Simulation summary

At the r²SCAN level, SrAg3Au2 in P6/mmm shows a volume-normalized absorption cross section of a small nanosphere in water (400–700 nm) of 42 μm²/μm³ and a volume-normalized absorption cross section of a small nanosphere in water (700–1350 nm) of 5.8 μm²/μm³. According to r²SCAN, Ta4Mo in I4/m has a volume-normalized absorption cross section of a small nanosphere in water (400–700 nm) of 13 μm²/μm³ and a volume-normalized absorption cross section of a small nanosphere in water (700–1350 nm) of 5.1 μm²/μm³. At the r²SCAN level, Ca3Pd2Ag in Cmmm, No. 65 shows a volume-normalized absorption cross section of a small nanosphere in water (400–700 nm) of 41 μm²/μm³ and a volume-normalized absorption cross section of a small nanosphere in water (700–1350 nm) of 3.4 μm²/μm³. According to r²SCAN, ZrRu2RhB in P4/mmm, No. 123 has a volume-normalized absorption cross section of a small nanosphere in water (400–700 nm) of 5.6 μm²/μm³ and a volume-normalized absorption cross section of a small nanosphere in water (700–1350 nm) of 4.9 μm²/μm³. According to r²SCAN, Nb5Ru10AlB4 in P4/m, No. 83 has a volume-normalized absorption cross section of a small nanosphere in water (400–700 nm) of 6.5 μm²/μm³ and a volume-normalized absorption cross section of a small nanosphere in water (700–1350 nm) of 2.1 μm²/μm³. At the r²SCAN level, TbCd3 in Cmcm, No. 63 shows a volume-normalized absorption cross section of a small nanosphere in water (400–700 nm) of 20 μm²/μm³ and a volume-normalized absorption cross section of a small nanosphere in water (700–1350 nm) of 5.1 μm²/μm³. According to r²SCAN, B2 NiZn has a volume-normalized absorption cross section of a small nanosphere in water (400–700 nm) of 28 μm²/μm³ and a volume-normalized absorption cross section of a small nanosphere in water (700–1350 nm) of 6.0 μm²/μm³. At the r²SCAN level, La2Au4InAl3 in P-4m2, No. 115 shows a volume-normalized absorption cross section of a small nanosphere in water (400–700 nm) of 24 μm²/μm³ and a volume-normalized absorption cross section of a small nanosphere in water (700–1350 nm) of 6.4 μm²/μm³. According to r²SCAN, Ti3Cu3Ga2 in Pmmm, No. 47 has a volume-normalized absorption cross section of a small nanosphere in water (400–700 nm) of 17 μm²/μm³ and a volume-normalized absorption cross section of a small nanosphere in water (700–1350 nm) of 5.9 μm²/μm³. At the r²SCAN level, Ba2Sr2Au in P4/mmm shows a volume-normalized absorption cross section of a small nanosphere in water (400–700 nm) of 49 μm²/μm³ and a volume-normalized absorption cross section of a small nanosphere in water (700–1350 nm) of 8.6 μm²/μm³. At the r²SCAN level, Hf4Rh5Pt in C2/m, No. 12 shows a volume-normalized absorption cross section of a small nanosphere in water (400–700 nm) of 12 μm²/μm³ and a volume-normalized absorption cross section of a small nanosphere in water (700–1350 nm) of 4.5 μm²/μm³. At the r²SCAN level, Zr2AsTe in P63/mmc shows a volume-normalized absorption cross section of a small nanosphere in water (400–700 nm) of 18 μm²/μm³ and a volume-normalized absorption cross section of a small nanosphere in water (700–1350 nm) of 8.0 μm²/μm³.